Ba₃Ge₂Bi₃ [C2/m, monoclinic]
functional: r2SCAN+rVV10
energy above hull: 73 meV/atom
cohesive energy: 3.57 eV/atom
states at Fermi level: 0.40 per eV per atom
unenhanced Sommerfeld coefficient: 7.60 mJ/(mol K²)
density: 7.00 g/cm³
formation energy with spin-orbit coupling: -0.771 eV/atom